[PBEsol on HSE06 bands] γ-GaSe in R3m, electrons (remark: The mobility isn't shown to be converged with the carriers' mesh of wavevectors; Its two meshes differ by a factor of 1.5 or more, so the mobility and what follows from it may be far off): carrier drift mobility (300 K) = 520 cm²/Vs, density-of-states-weighted mobility at 300 K = 84 cm²/Vs, diffusion coefficient D at 300 K = 13 cm²/s, momentum scattering time (300 K) = 79 fs, conductivity effective mass at 300 K = 0.27 m_0, total density-of-states effective mass at 300 K = 0.30 m_0
[PBEsol on HSE06 bands] InP, mobile electrons: carrier drift mobility (300 K) = 4900 cm²/Vs, density-of-states-weighted mobility at 300 K = 130 cm²/Vs, diffusion coefficient D at 300 K = 130 cm²/s, momentum scattering time (300 K) = 270 fs, percent of resistivity from LA and TA phonons (rounded to the nearest 5%) = 0.00, conductivity effective mass at 300 K = 0.095 m_0